r2SCAN+rVV10 run on BiTaO4 (P-1) finished: conventional cell volume (24 atoms) = 321.8 Å³, volume per atom = 13.41 Å³
HSE run on zircon-type ThGeO4 finished: unit-cell volume (24 atoms) = 343.2 Å³, volume per atom = 14.30 Å³
SevenNet-0 (machine-learned potential) run on CsCl-type LaZn (Pm-3m) finished: cell volume V = 53.13 Å³, number of atoms in the cell = 2
GGA-PBEsol run on InGaNAs (P3m1) finished: volume of the conventional unit cell (Z = 1) = 75.41 Å³
r2SCAN+U run on Ag2AuNpCl8 (P-1) finished: conventional cell volume (Z = 1) = 331.9 Å³
r²SCAN run on Rb2CaCl4 (I4/mmm) finished: volume of the unit cell (Z = 2) = 469.0 Å³
GGA-PBEsol run on Ca6NiAs2 (P-62m) finished: unit-cell volume = 231.4 Å³, number of formula units Z = 1
r2SCAN+rVV10 run on Cu3Au-type ZnPt3 finished: unit cell volume (4 atoms) = 58.40 Å³
GGA-PBE run on Ca2LaTaO6 (I4/m) finished: unit cell volume (Z = 2) = 296.0 Å³
r²SCAN run on zinc-blende GaN finished: unit cell volume (Z = 4) = 91.50 Å³, volume per atom = 11.44 Å³
PET-MAD-S 1.6 (machine-learned potential) run on SnWO5 (Pm) finished: unit cell volume = 178.9 Å³, number of atoms in the cell = 14
GGA-PBE run on Co4MnC2P (I4/mcm) finished: cell volume V = 297.3 Å³, number of formula units Z = 4